Calculated properties

We ran r2SCAN on Ra2YIrO6 in Fm-3m and found that its sizes of spin moments (with spin-orbit coupling, Ir) is 0.77 μB and its net spin moment (with spin-orbit coupling) is 1.82 μB per formula unit.
We ran r²SCAN shifted to the HSE06 gap + SOC on Bi3AlSe6 in Cmc21 and found that its calculated onset above band gap is 0.16 eV, its onset of direct absorption at 10 per μm is 1.41 eV, its direct absorption at 589 nm is 49 per μm and its efficiency of an ideal solar cell 0.5 μm thick by direct absorption is 27.4 %.